DFT results

At the HSE level, a neutral vacant Co site (Va$_{\mathrm{Co}}$) in intermetallic Ag$_3$CuCo$_2$Sn$_2$ in R$\bar{3}$m (calculated in a cell of 32 atoms) shows a N(E) within ~0.4 eV of E$_F$ of 0.254 states/eV per atom, a spin polarisation in the vicinity of the Fermi level of -17.96 % and a maximum spin magnetic moment on a single atom of 1.900 μ_B. At the GGA-PBEsol level, a substitutional Pb impurity at the In site (Pb$_{\mathrm{In}}$) in intermetallic InGa$_2$ in Fd$\bar{3}$m (site fraction 1/8) (remark: doubtful) shows a N(E) within ~0.4 eV of E$_F$ of 0.474 states/eV per atom.